Calculated properties

According to r2SCAN, PuGa3 in Pm-3m has a unit cell volume of 76.06 Å³, a number of formula units Z of 1 and a volume per atom of 19.02 Å³.